## BiSF (space group #62), conduction electrons
r2SCAN + SOC results
Seebeck coefficient at 300 K (doping 1e+18 per cm³): -567 μV/K
Seebeck coefficient at 300 K (doping 1e+19 per cm³): -370 μV/K
Seebeck coefficient at 300 K (doping 1e+20 per cm³): -182 μV/K
Seebeck coefficient at 300 K (doping 1e+21 per cm³): -40 μV/K

## In$_2$MnTeO$_8$ (space group #65)
r2SCAN+U results
remark: without LO-TO splitting
highest zone-center phonon frequency: 770 cm-1

## ordered ZnTe$_{0.5}$S$_{0.5}$ (space group #8), holes
HSE06 + SOC results
highest power factor over relaxation time (300 K): 13 ×10¹⁰ W/(m K² s)
highest power factor over relaxation time (600 K): 27 ×10¹⁰ W/(m K² s)
highest power factor over relaxation time (900 K): 37 ×10¹⁰ W/(m K² s)

## Ga$_2$Ni$_2$LaMg (space group #12)
r²SCAN results
volume: 18.0 Å³/atom

## alpha-Nb$_2$C (space group #62)
r²SCAN results
states at the Fermi level per eV per atom of its element (Nb 4d): 0.27
states at the Fermi level per eV per atom of its element (C 2p): 0.028

## CoMoVTi (space group #99)
r²SCAN results
states at the Fermi level: 0.72 per eV per atom

## YLaRbKTeS$_3$ (space group #6)
GGA-PBEsol results
volume: 29.9 Å³/atom

## BeRa$_2$Sb$_2$ (space group #72)
r2SCAN+rVV10 results
formation energy: -0.84 eV/atom

## Ba2SiS2Se2 (space group P21/m)
r²SCAN results
remark: doubtful
hole mass (harmonic mean over directions): 1.139 m_e

## Zn2Al2S5 (space group P21)
r²SCAN results
formation energy: -1.15 eV/atom

## α-quartz SiO2 (space group P3221), S on O's site
HSE results
remark: S_O(+2) may not be converged; the host may rearrange around S_O(+2)
transition level above valence band (+2/+1): 0.05 eV
transition level below conduction band (+2/+1): 7.74 eV

## Co$_2$LiO$_4$ (space group #10), temperature: 300 K
r2SCAN+U results
median speed (heat carriers along the best direction): 4.2 km/s
median lifetime (heat carriers along the best direction): 3.7 ps

## ordered Hf$_{0.5}$Zr$_{0.5}$Se$_{1.25}$Te$_{0.75}$ (space group #6)
r2SCAN+D3(BJ) results
density of states within about 0.4 eV of the Fermi level: 0.146 states/eV per atom
highest zone-centre vibration of the computed cell: 236.4 cm⁻¹

## Ge$_{0.15625}$Si$_{0.84375}$/Ge$_{0.03125}$Si$_{0.96875}$ on a (001) Si substrate
HSE06 + SOC results
electron barrier from the first layer into the second: -0.0343 eV
hole barrier from the first layer into the second: 0.130 eV
computed first layer's gap: 1.00 eV
computed second layer's gap: 1.10 eV

## MgMoTeO6 (space group P21212), Tm on Te's site
r2SCAN+rVV10 with HSE06 band edges results
remark: 4f levels left out
transition level above valence band (0/-1): 1.64 eV
transition level below conduction band (0/-1): 2.55 eV

## AuY$_4$TeS$_2$ (space group #10)
r²SCAN results
elastic constant (C11): 116 GPa
elastic constant (C12): 39.7 GPa
elastic constant (C13): 67.7 GPa
elastic constant (C22): 131 GPa
elastic constant (C23): 64.3 GPa
elastic constant (C33): 112 GPa

## K2BaTa2O7 (space group I4/mmm), at 600 K
r²SCAN results
lattice thermal conductivity (a): 3.8 W/(m K)
lattice thermal conductivity (b): 3.8 W/(m K)
lattice thermal conductivity (c): 1.6 W/(m K)

## Ba$_2$SeS$_6$ (space group #2)
r2SCAN+rVV10 results
bulk modulus: 29 GPa

## AuCsH$_3$ (space group #139)
GGA-PBEsol results
computed band gap: 2.42 eV

## La2Ni4GeP3 (space group P-4m2)
r²SCAN results
volume: 15.7 Å³/atom

## ZnHf$_5$Sb$_3$ (space group #193)
PBEsol + SOC results
phonon-limited resistivity at 300 K: 67.0 μΩ cm

## PdTeSe$_4$ (space group #12)
r2SCAN+rVV10 results
sunlight absorbed by an opaque piece: 48 %
daylight through a 10 nm film: 15 %
width of hyperbolic range: 0.00 eV
mean interband ε2 from 800 to 2500 nm: 9.3

## Sn$_2$PdBa$_3$O$_9$ (space group #164), temperature: 300 K
r²SCAN results
median free path (heat carriers): 3.6 nm
median speed (heat carriers): 3.0 km/s
median lifetime (heat carriers): 1.6 ps

## In2Ga3Al3As8 (space group P3m1), P3m1 order with 30% unlike pairs
GGA-PBEsol results
volume: 24.1 Å³/atom

## Sr3Mo2N6 (space group Imm2), at 600 K
r²SCAN results
median speed (heat carriers along the best direction): 2.7 km/s
median lifetime (heat carriers along the best direction): 3.1 ps

## LiInSe2 (space group Pna21), F on Se's site, site 4a at 0.08 0.12 0.37, in the growth that favours it most
r2SCAN+rVV10 with HSE06 band edges results
formation energy with Fermi level in mid gap: 1.70 eV

## CoFe$_2$Ge (space group #123)
r²SCAN results
shear modulus: 69.0 GPa
Young's modulus: 179 GPa
Poisson ratio: 0.30
density: 8.27 g/cm³
hydrostatic bulk modulus: 145 GPa
universal anisotropy index: 1.5

## ZrTe (space group P-6m2)
r2SCAN+D3(BJ)-ATM results
formation energy: -1.08 eV/atom

## Hf$_7$TeO$_{16}$ (space group #7)
r²SCAN results
density: 9.56 g/cm³
energy above competing phases: 38 meV/atom
cohesive energy: 7.27 eV/atom

## Pt3Sn(111) on Ti-ended PbTiO3(100) (tetragonal perovskite structure)
r2SCAN+rVV10 with HSE06 band edges results
electron barrier: 1.41 eV

## HoNaRb$_2$F$_6$ (space group #87), holes
HSE results
remark: The holes are so heavy that they may hop rather than move in bands, which the calculation assumes
Seebeck coefficient at 600 K (doping 1e+18 per cm³): 890 μV/K
Seebeck coefficient at 600 K (doping 1e+19 per cm³): 692 μV/K
Seebeck coefficient at 600 K (doping 1e+20 per cm³): 493 μV/K
Seebeck coefficient at 600 K (doping 1e+21 per cm³): 295 μV/K

## Cu$_3$WTi$_4$ (space group #123), ε$_{biax}$ = -3% in the (100) plane
PBEsol+DMFT results
largest lasting moment of a d shell in the paramagnet: 0.563 μB
largest instantaneous moment of a d shell: 1.745 μB
mass enhancement of the quasiparticles: 1.362